{"formula": "CrRh3", "sg": "Pm-3m", "xc": "WC", "density of states within about 0.2 eV of the Fermi level [states/eV per atom]": 0.978, "mean Fermi velocity [10⁵ m/s]": 4.758, "spin polarisation near the Fermi level [%]": 36.97, "largest spin moment on one atom [μB]": 1.758}
{"formula": "CePtAl5", "sg": "P4/mmm", "xc": "r2SCAN", "unscreened plasma energy of free electrons [eV]": 3.47, "least unscreened plasma energy over polarisations [eV]": 1.30, "lowest plasmon [eV]": 15.80, "plasmonic quality −ε1/ε2 at 633 nm": 0.04, "sunlight absorbed by an opaque piece [%]": 44, "daylight through a 10 nm film [%]": 25}
{"formula": "amorphous Ge25In13Se62", "xc": "r2SCAN", "remark": "a learned potential made the glass", "static dielectric constant": 14.044}
{"formula": "Sr4ScO5", "sg": "P-3m1", "xc": "r2SCAN", "density [g/cm³]": 4.46, "energy above competing phases [meV/atom]": 76, "cohesive energy [eV/atom]": 5.53, "states at Fermi level [per eV per atom]": 0.10}
{"formula": "Mg2ZnS2Te", "sg": "Cmc2_1", "xc": "r2SCAN+D4", "computed band gap [eV]": 3.15}
{"formula": "C4H6O4", "sg": "P2_1/c", "xc": "r2SCAN+rVV10", "energy above hull [meV/atom]": 96, "cohesive energy [eV/atom]": 4.76, "density [g/cm³]": 1.74}
{"formula": "rutile tin(IV) oxide", "case": "Zn hopping between interstitial positions, 2+ charge state", "xc": "r2SCAN", "remark": "The lowest form's or the saddle's largest moves, in the smaller cell and then in HSE06, add up to over 0.8 Å, so HSE06's value is less sure", "migration barrier (along [0 0 1]) [eV]": 0.01, "upper bound on the migration barrier (in all three dimensions) [eV]": 2.02}
{"formula": "MgHg2CdTe4", "sg": "I-42m", "xc": "r2SCAN+rVV10", "electrons per atom (filled shells, Te 5p)": 5.0, "band centre from the valence band top (filled shells, Te 5p) [eV]": -2.05}
{"formula": "InGaAs2(110)/HfB2 interface", "xc": "r2SCAN", "interface energy [J/m²]": 1.65}
{"formula": "CaMnSn2Br8", "sg": "P2/m", "xc": "HSE06", "sizes of the largest moments within atomic spheres (Mn) [μB]": 4.57}
{"formula": "AlRhF6", "sg": "R-3", "xc": "AM05", "formation energy [eV per atom]": -2.63}
{"formula": "KAg2AmTe4", "sg": "I4mm", "xc": "r2SCAN+rVV10", "sizes of spin moments (with spin-orbit coupling, Am) [μB]": 6.31, "net spin moment (with spin-orbit coupling) [μB per formula unit]": 6.40}
{"formula": "Na2TiCrSe4", "sg": "P2/m", "xc": "PBEsol", "formation energy [eV per atom]": -0.96}
{"formula": "LaMg15", "sg": "P-6m2", "xc": "r2SCAN", "volume [Å³ per atom]": 24.1}
{"formula": "Sr4FePtO8", "sg": "Cmmm", "xc": "r2SCAN", "lattice constant a [Å]": 5.536, "lattice constant b [Å]": 12.46, "lattice constant c [Å]": 5.542, "density [g/cm³]": 6.337, "mean distance to the nearest neighbour [Å]": 2.101, "mean distance from Sr to its 9 nearest neighbours [Å]": 2.685}
{"formula": "Ca2LaNbO6", "sg": "R3", "case": "Mg replacing La", "xc": "HSE06", "transition level above valence band (+1/-1) [eV]": 1.06, "transition level below conduction band (+1/-1) [eV]": 4.26}
{"formula": "Mn2Rh5CuB2", "sg": "P4/mbm", "xc": "r2SCAN", "largest spin moment within a sphere [μB]": 4.06, "best other order less best altermagnet [meV per magnetic atom]": -48}
{"formula": "NiCoFeF6", "sg": "P42nm", "case": "at 300 K", "xc": "r2SCAN+U", "frequency below which heat is carried in 100 nm grains (50%) [cm-1]": 95, "frequency below which heat is carried in 100 nm grains (90%) [cm-1]": 215}
{"formula": "Mg3IrIn3Ge2", "sg": "P-62m", "xc": "r2SCAN", "colour CIELAB (L*)": 80, "colour CIELAB (a*)": 1, "colour CIELAB (b*)": -1, "colour CIELAB (C*)": 1}
{"formula": "Sc2Pt9Sb", "sg": "P4/mmm", "xc": "r2SCAN", "bulk modulus [GPa]": 215}
{"formula": "Mg3Ga4Ge2", "sg": "P-62m", "xc": "r2SCAN", "colour CIELAB (L*)": 86, "colour CIELAB (a*)": -2, "colour CIELAB (b*)": -2, "colour CIELAB (C*)": 3}
{"formula": "Ti5Ga", "sg": "P-62m", "xc": "r2SCAN", "states at the Fermi level [per eV per atom]": 0.81}
{"formula": "Na2CaPbF8", "sg": "Pmmm", "xc": "r2SCAN", "electron density of states mass [m_e]": 1.1, "effective density of conduction states at 300 K [per cm³]": 3e+19, "hole mass [m_e]": 2.6, "hole density of states mass [m_e]": 7.7, "effective density of valence states at 300 K [per cm³]": 5.4e+20, "distance to the next valence band [eV]": 0.46}
{"formula": "Cr5Mn4", "sg": "I4/mmm", "xc": "r2SCAN", "computed band gap [eV]": 0.00}
{"formula": "BiAuO2", "sg": "R-3m", "xc": "r2SCAN", "distance to the next valence band [eV]": 0.59}
{"formula": "aragonite-type praseodymium orthoborate", "case": "B monovacancy, in the growth that favours it most", "xc": "r2SCAN with HSE06 band edges", "formation energy with Fermi level in mid gap [eV]": 1.55}
{"formula": "amorphous germanium-antimony-tellurium (36 at.% Ge, 34 at.% Sb and 30 at.% Te)", "xc": "r2SCAN+rVV10", "remark": "a learned potential made the glass", "harmonic heat capacity (100 K) [J/(g K)]": 0.182, "harmonic heat capacity (150 K) [J/(g K)]": 0.208, "harmonic heat capacity (200 K) [J/(g K)]": 0.219, "harmonic heat capacity (250 K) [J/(g K)]": 0.225, "harmonic heat capacity (300 K) [J/(g K)]": 0.228, "harmonic heat capacity (400 K) [J/(g K)]": 0.231}
{"formula": "claudetite II (arsenious oxide)", "xc": "r2SCAN+rVV10", "vibrational free energy (50 K) [meV/atom]": 65, "vibrational free energy (100 K) [meV/atom]": 62, "vibrational free energy (200 K) [meV/atom]": 49, "vibrational free energy (298 K) [meV/atom]": 28, "vibrational free energy (600 K) [meV/atom]": -70, "vibrational free energy (1000 K) [meV/atom]": -256}
{"formula": "Ru5Si3", "sg": "Pbam", "xc": "r2SCAN", "percent change of axes for 1 percent of volume (a)": 0.52, "percent change of axes for 1 percent of volume (b)": 0.29, "percent change of axes for 1 percent of volume (c)": 0.19}
{"formula": "Ac3Cu2AmO8", "sg": "P4mm", "xc": "r2SCAN", "nearest neighbours (Cu–O) [Å]": 2.02, "nearest neighbours (Am–O) [Å]": 2.34, "nearest neighbours (Ac–O) [Å]": 2.43}
{"formula": "MgBeF4", "sg": "Cmcm", "xc": "r2SCAN+rVV10", "remark": "without LO-TO splitting", "highest zone-center phonon frequency [cm⁻¹]": 962}
{"formula": "MgPt5Ge", "sg": "P4/mmm", "xc": "r2SCAN", "wavelength (dip in reflectance) [nm]": 610, "reflectance (dip in reflectance) [%]": 59}